DFT results

Compound	Symmetry	System	Functional	Remark	Result
glassy Al2HfO5	-	point defect P_O, mean over sites	HSE06	this method failed its lab check; a learned potential made the glass	trap level Et − Ev (0/1+) 3.46 eV; trap depth Ec − Et (0/1+) 2.27 eV; trap level Et − Ev (1-/0) 2.99 eV; trap depth Ec − Et (1-/0) 2.74 eV; trap level Et − Ev (1-/1+) 3.23 eV; trap depth Ec − Et (1-/1+) 2.50 eV
amorphous Si3N4	-	interstitial Ni, mean over sites	HSE06	this method failed its lab check in oxides; a learned potential made the glass; often metastable; the carrier often lies away from the defect	trap level Et − Ev (2+/3+) -0.39 eV; trap depth Ec − Et (2+/3+) 4.60 eV
BaO6Sb2	P-31m	point defect W_Sb	HSE06	-	trap level Et − Ev (0/1+) 3.47 eV; trap depth Ec − Et (0/1+) 1.36 eV
B3Ca5FO9	Cm	point defect Si_B, site 4b at 0.42 0.3 0.05	r2SCAN with HSE06 band edges	-	trap level Et − Ev (1-/1+) 4.74 eV; trap depth Ec − Et (1-/1+) 1.30 eV
delta′-O3SiSr	-	point defect Vac_Sr, site 4e at 0.22 0.1 0.13	HSE06	-	trap level Et − Ev (1+/2+) 0.37 eV; trap depth Ec − Et (1+/2+) 6.14 eV; trap level Et − Ev (0/1+) 0.78 eV; trap depth Ec − Et (0/1+) 5.73 eV; trap level Et − Ev (2-/0) 1.47 eV; trap depth Ec − Et (2-/0) 5.03 eV
CuIn2PS2	I-4m2	point defect H_i	HSE06	-	trap level Et − Ev (0/1+) 0.97 eV; trap depth Ec − Et (0/1+) 0.01 eV
AsGa	-	As_Ga–Zn_Ga center	HSE06	-	trap level Et − Ev (0/1+) 0.76 eV; trap depth Ec − Et (0/1+) 0.59 eV; trap level Et − Ev (1-/0) 1.11 eV; trap depth Ec − Et (1-/0) 0.23 eV
Zr3Sn2Se8	C2/m	interstitial Zr	r2SCAN+rVV10 with HSE06 band edges	further charges may be stable	trap level Et − Ev (0/1+) 0.90 eV; trap depth Ec − Et (0/1+) 0.00 eV
C20H4F10O6	P2_1/c	point defect Vac_C, site 4e at 0.33 0.7 0.42	DD-RSH-CAM	-	trap level Et − Ev (1-/0) 5.08 eV; trap depth Ec − Et (1-/0) 1.88 eV
LaHPo	P-6m2	interstitial Li	r2SCAN with HSE06 band edges	-	trap level Et − Ev (0/1+) 2.22 eV; trap depth Ec − Et (0/1+) 0.02 eV
21R-SiC	R3m	Si vacancy, site 3a at 0 0 0.62	r2SCAN with HSE06 band edges	-	trap level Et − Ev (1+/2+) 1.50 eV; trap depth Ec − Et (1+/2+) 1.23 eV; trap level Et − Ev (1-/1+) 1.77 eV; trap depth Ec − Et (1-/1+) 0.96 eV; trap level Et − Ev (2-/1-) 2.46 eV; trap depth Ec − Et (2-/1-) 0.27 eV
Sb2O3	Pccn	F on O's site, site 4c at 0.25 0.25 0.02	HSE06	-	trap level Et − Ev (1-/1+) 2.58 eV; trap depth Ec − Et (1-/1+) 0.62 eV